Calculated properties

Ba₂PdP₂ (C2/m) was studied in HSE06 hybrid DFT, where its calculated band gap E_g equals 0.0 eV.